Computed values

DFT (r2SCAN) run on rhombohedral Zn15Pt2Y2 (R-3m) finished: absorption cross section per unit volume of a small sphere in water from 400 to 700 nm = 17 μm²/μm³, absorption cross section per unit volume of a small sphere in water from 700 to 1350 nm = 3.6 μm²/μm³
DFT (r2SCAN) run on NaCaAsO4 (Pnma) finished: maximum phonon frequency = 899 cm⁻¹, zone-center wavenumber νLO of the highest longitudinal mode = 899 cm⁻¹, average phonon wavenumber = 361 cm⁻¹, Debye characteristic temperature from the first moment of the phonon spectrum = 693 K, largest gap in the vibrational density of states (VDOS) = 257 cm⁻¹, zero-point vibrational energy (ZPVE) = 67.2 meV atom⁻¹
r2SCAN+rVV10 run on a-Si0.7Al0.16Zr0.14ON0.61 (remark: a learned potential made the glass) finished: ⟨Z*⟩ of Al = 2.84 e, ⟨Z*⟩ of N = -2.31 e, ⟨Z*⟩ of O = -1.95 e, ⟨Z*⟩ of Si = 3.30 e, ⟨Z*⟩ of Zr = 4.41 e
r2SCAN+rVV10 run on triclinic C3H12N12O2 (P-1) finished: energy above the convex hull = 370 meV atom⁻¹, cohesive energy Ec = 3.97 eV/atom, mass per unit volume = 1.66 g/cm3
DFT (r2SCAN) run on tetragonal ScRb2Si4O10F (I4/m) finished: Sc quadrupolar coupling magnitude = 19.7 MHz, highest ν_NQR(Sc) = 4.22 MHz, silicon electric field gradient (Vzz) = -3.40 ×10²¹ V/m², ηQ(Si) = 0.19
DFT (r2SCAN) run on tetragonal Zn4O3S (I-42m) finished: computed minimum direct energy gap = 1.321 eV
DFT (r2SCAN) run on hexagonal Ga4Mg3Ge2 (P-62m) finished: gallium 4s density of states at the Fermi energy per eV per gallium atom = 0.14, gallium 4p density of states at the Fermi energy per eV per gallium atom = 0.24, germanium 4s density of states at the Fermi energy per eV per germanium atom = 0.070, germanium 4p density of states at the Fermi energy per eV per germanium atom = 0.35
MACE-MPA-0 (machine-learned potential) run on rhombohedral Li2CsAs (R-3m) finished: frequency of the lowest Γ-point optical mode (negative values denote imaginary frequencies) = 41.66 cm⁻¹